According to a constant relaxation time in r2SCAN with spin-orbit coupling, AuSbTe (C2/c) (temperature: 600) has an undoped Seebeck coefficient at 600 K of -47 uV/K.